GaSc₂FeCoO₇ in Pmma by r²SCAN+U -> ΔHf -2.65 eV atom⁻¹
Hf₂AsSe₂ in R-3m by r²SCAN+rVV10 -> exfoliation energy 21.2 meV/Å², E_exfoliation 52 meV atom⁻¹, single-layer electronic density of states at the Fermi energy 0.27 per eV per atom, monolayer work function 5.00 eV, vertical distance between the top and bottom atoms of a layer 6.28 Å